At the DFT-r2SCAN level, HfZrO₄ (No. 2) shows a unit cell volume (12 atoms) of 139.7 Å³.
At the r²SCAN0 level, Ba7HoAl16O32 (P1) shows a unit cell volume of 812.6 Å³, a number of atoms in the cell of 56 and a volume per atom of 14.51 Å³.